With r2SCAN, we obtain for VZn3 [P4/mmm] an imaginary part of the interband dielectric function at 0.5 eV of 60, an imaginary part of the interband dielectric function at 0.75 eV of 27, an imaginary part of the interband dielectric function at 1 eV of 24, an imaginary part of the interband dielectric function at 1.25 eV of 24, an imaginary part of the interband dielectric function at 1.5 eV of 20 and an imaginary part of the interband dielectric function at 2 eV of 22.

Calculations on Ga2BN2P [Imm2] with PET-MAD-S 1.6 (machine-learned potential) yield an average κ_L at 300 K of 77.83 W/m·K and a mean κ_lat of the monoisotopic crystal at T = 300 K of 84.00 W/m·K.

With PBEsol, we obtain for a neutral native tellurium interstitial (Te_i) in KTlTe5 (potassium thallium telluride) [No. 8] (28-atom cell, from the pure elements) a formation energy of 0.96 eV.

Calculations on MgRh2NiC (magnesium rhodium nickel carbide) [No. 123] with LDA yield a density of states within about 0.2 eV of the Fermi energy of 0.279 states/eV per atom.

With PET-OMAD-S (machine-learned potential), we obtain for SnSi5C6 [No. 25] a lowest zone-center optical phonon frequency (negative if imaginary) of 131.9 cm^-1, an average κ_L at 300 K of 121.8 W/m·K and a mean κ_lat of the monoisotopic crystal at T = 300 K of 143.5 W/m·K.

With PET-OMat-S (machine-learned potential), we obtain for NbV2CrN4 (niobium vanadium chromium nitride) [No. 65] a lowest zone-center optical phonon frequency (negative if imaginary) of -214.4 cm^-1.

With r2SCAN, we obtain for TlSb4F13 [No. 82] a phonon free energy at 50 K of 41 meV/atom, a phonon free energy at 100 K of 36 meV/atom, a phonon free energy at 200 K of 16 meV/atom, a phonon free energy at 298 K of -13 meV/atom, a phonon free energy at 600 K of -144 meV/atom and a phonon free energy at 1000 K of -375 meV/atom.

With r2SCAN+U, we obtain for Sr3FeMoO7 (strontium iron molybdenum oxide) [No. 107] a linear pressure coefficient of E_g of -17.9 meV/GPa, a calculated band gap volume deformation potential of 2.30 eV, a calculated dE_g^dir/d ln V of 2.08 eV, a d(log moment)/d(log volume) of 0.17 and a bulk modulus B of 128 GPa.

With r2SCAN, we obtain for Fe2Co3 [I4/mmm] a density ρ of 8.48 g cm⁻³, an energy relative to competing phases of 0 meV/atom, an E_coh per atom of 4.88 eV per atom and a density of states at the Fermi level of 0.42 per eV per atom.

With HISS, we obtain for MoNi7 [P-6m2] a bulk elastic modulus of 244 GPa.

Calculations on Ba2Bi2O7 (barium bismuth oxide) [No. 74] with r2SCAN with spin–orbit coupling (remark: The undoped crystal's own electrons and holes change the coefficient by 10 μV/K or more up to 10¹⁸ per cm³ at 600 K and up to 10²⁰ at 900 K, and the second set's often at heavier doping and lower temperature too. Those values, of which some even have their sign reversed, hang on the gap, and on giving electrons and holes the same relaxation time. r2SCAN usually makes a gap too narrow. HSE06 gives these bands a gap of 1.47 eV) yield a thermopower of the undoped material at 600 K assuming DOS-proportional scattering of -513 uV/K and a thermopower of the undoped material at 900 K assuming DOS-proportional scattering of -340 uV/K.

With PBEsol, we obtain for CaScSeS [R3m] (on the lattice of CaYSeS) a density of states within about 0.2 eV of the Fermi energy of 0.498 states/eV per atom and a mean Fermi velocity ⟨v_F⟩ of 4.316 10⁵ m/s.

With r2SCAN, we obtain for LaRh2IrB (lanthanum rhodium iridium boride) [No. 123] a reflectivity (450 nm) of 50 %, a reflectivity (550 nm) of 50 %, a reflectivity (633 nm) of 51 % and a reflectivity (650 nm) of 51 %.

Calculations on MgHg2CdSe4 (magnesium mercury cadmium selenide) [No. 121] with HSE06 with spin–orbit coupling yield a σ_a/τ (undoped, 600 K) of 0.00017 ×10¹⁸ per Ω m s, a σ_a/τ (undoped, 900 K) of 0.0093 ×10¹⁸ per Ω m s, a σ_c/τ (undoped, 600 K) of 0.00016 ×10¹⁸ per Ω m s and a σ_c/τ (undoped, 900 K) of 0.0085 ×10¹⁸ per Ω m s.

With r2SCAN+rVV10 with HSE06 band edges, we obtain for F on O's site in L-SbOF [Pnma] an E_ZPL (hole capture, initial charge 0) of 2.77 eV, a Franck-Condon shift d_FC for capture of a hole by a center of charge 0 of 1.62 eV, a PL band maximum ħω_max for radiative capture of a VBM hole in charge state 0 of 1.14 eV and a free-to-bound emission linewidth at 300 K (hole capture in charge state 0) of 0.73 eV.

Calculations on n-type conduction in MgMoO4 (magnesium molybdenum oxide) [No. 15] with r2SCAN with spin–orbit coupling yield a 600 K Seebeck coefficient when doped to 1e+18 carriers per cubic centimeter of -709 uV/K, a 600 K Seebeck coefficient when doped to 1e+19 carriers per cubic centimeter of -510 uV/K, a 600 K Seebeck coefficient when doped to 1e+20 carriers per cubic centimeter of -314 uV/K and a 600 K Seebeck coefficient when doped to 1e+21 carriers per cubic centimeter of -132 uV/K.

With r2SCAN, we obtain for Cu6GaSi [P-6m2] a mean atomic volume of 11.9 Å³ per atom.

Calculations on Li2(BH4)(NH2) [No. 148] with r2SCAN yield an absolute value of eQV_zz/h at the nitrogen nucleus of 3.59 MHz and a maximum nitrogen nuclear quadrupole resonance (NQR) frequency of 3.45 MHz.

Calculations on Sc2ZrGa2 [P4/mbm] with r2SCAN yield an absolute value of eQV_zz/h at the zirconium nucleus of 22.5 MHz, a maximum zirconium nuclear quadrupole resonance (NQR) frequency of 6.74 MHz, a principal EFG component V_zz at the Ga site of 7.50 ×10²¹ V/m², a (V_xx − V_yy)/V_zz at the Ga site of 0.86, an absolute value of eQV_zz/h at the gallium nucleus of 31.0 MHz and a maximum gallium nuclear quadrupole resonance (NQR) frequency of 17.3 MHz.

Calculations on C17H20O [No. 9] with r2SCAN+rVV10 yield a hole effective mass along [010] of 14 mₑ and a m_h* (3° from c*) of 17 mₑ.

Calculations on CdGaSbS [No. 160] with r2SCAN+rVV10 yield a rigidity modulus of 26 GPa and a Young's modulus (Y) of 68 GPa.

Calculations on Mn2Co2Pd2GaAl [No. 115] with PBEsol yield a density of states within about 0.2 eV of the Fermi energy of 0.416 states/eV per atom, a near-E_F spin polarization of 2.67 %, a Hill-averaged shear modulus G_H of 71.04 GPa, a Young's modulus (Voigt–Reuss–Hill average) of 188.6 GPa, an elastic constant C11 of 306.6 GPa and an elastic constant C12 of 79.01 GPa.

Calculations on BaCuAgGe2 (barium copper silver germanide) [No. 119] with r2SCAN yield an unscreened free-electron (Drude) plasma energy of 5.30 eV, a smallest principal Drude plasma energy ħω_p of 4.77 eV, a lowest plasmon energy of 12.39 eV, a solar energy absorption of an opaque layer of 48 %, a T_lum (film thickness 10 nm) of 37 % and a width of the photon-energy range with hyperbolic dispersion of 0.00 eV.

Calculations on Hf2OsIn3 [P63/mmc] with MS0 yield a formation enthalpy of -0.02 eV per atom.